First-principles data

DFT-r2SCAN gives Pb$_{3}$Hg$_{5}$S$_{8}$ (P3m1) a unit cell volume of 469.0 Å³ and a number of formula units Z of 1.

optB88-vdW gives rock-salt YN (Fm-3m) a unit cell volume (Z = 4) of 118.0 Å³ and a volume per atom of 14.75 Å³.

DFT-HSE06 predicts that YSi2 (C2/m) has a unit cell volume (Z = 4) of 235.2 Å³.

DFT-PBEsol predicts that Mg$_{2}$Cu$_{3}$As (R-3m) has a unit cell volume (hexagonal axes, 18 atoms) of 263.9 Å³ and a volume per atom of 14.66 Å³.

r2SCAN+D4 predicts that SbSeI (P6$_{3}$mc) has a unit cell volume (6 atoms) of 199.2 Å³.

PET-OMAD-S (machine-learned potential) predicts that B$_{2}$Te$_{5}$ (I4/m) has a unit cell volume (Z = 2) of 355.1 Å³.

DFT-HSE06 predicts that LiAgF$_{2}$ (R-3m) has a unit cell volume (hexagonal axes, 12 atoms) of 148.9 Å³ and a volume per atom of 12.41 Å³.

LAK predicts that RbIBr$_{6}$ (R-3m) (remark: doubtful: it relaxed to a cell whose proportions differ from the given one's by over 8%) has a unit cell volume (hexagonal axes, Z = 3) of 931.9 Å³ and a volume per atom of 38.83 Å³.

DFT-r2SCAN gives LiTi$_{2}$O$_{4}$ (Imm2) a unit cell volume (14 atoms) of 138.6 Å³.

DFT-HSE06 gives alpha-quartz-type FePO$_{4}$ a unit cell volume (18 atoms) of 262.8 Å³.

DFT-r2SCAN gives α′-NaV$_{2}$O$_{5}$ a unit cell volume of 194.2 Å³, a number of atoms in the cell of 16 and a volume per atom of 12.14 Å³.

DFT-r2SCAN gives GeHf5N8 (I-4) a unit cell volume of 365.8 Å³ and a number of formula units Z of 2.

r2SCAN+rVV10 predicts that K$_{2}$ZrSb$_{2}$Se$_{6}$ (C2/m) has a unit cell volume of 656.3 Å³ and a number of formula units Z of 2.

vdW-DF2 gives MoAu$_{4}$ (I4/m) a unit cell volume of 195.0 Å³, a number of atoms in the cell of 10 and a volume per atom of 19.50 Å³.

r2SCAN+rVV10 predicts that orthorhombic K2AuNbO4 (Amm2, orthorhombic) has a unit cell volume of 252.0 Å³ and a number of atoms in the cell of 16.

RPBE predicts that AlCo (P4/nmm) has a unit cell volume of 51.34 Å³ and a number of formula units Z of 2.

DFT-r2SCAN predicts that La$_{2}$Ru$_{2}$GaSn (Cm) has a unit cell volume (Z = 2) of 274.7 Å³.

SevenNet-0 (machine-learned potential) gives AgCu2Ti (F-43m) a unit cell volume of 234.5 Å³ and a number of formula units Z of 4.

DFT (LDA) predicts that Tl$_{2}$HgSiSe$_{4}$ (I-42m) has a unit cell volume of 405.2 Å³ and a number of atoms in the cell of 16.

MEAM (force field) gives Co$_{3}$Pt (I4/mmm) a unit cell volume (Z = 4) of 200.7 Å³.

DFT-r2SCAN predicts that Ti$_{4}$PdPt$_{3}$Ge$_{4}$ (P-43m) has a unit cell volume of 209.6 Å³ and a number of atoms in the cell of 12.

DFT-r2SCAN gives Ta$_{4}$CoIr$_{3}$Ge$_{4}$ (Pm) a unit cell volume (12 atoms) of 181.1 Å³.

MACE-MPA-0 (a learned potential that was trained on PBE), at its own relaxed structure and not DFT's gives rock-salt LaSe (Fm-3m) a unit cell volume of 227.0 Å³, a number of atoms in the cell of 8 and a volume per atom of 28.38 Å³.

DFT-r2SCAN predicts that TaNiH (Cmc2$_{1}$) has a unit cell volume of 125.0 Å³ and a number of formula units Z of 4.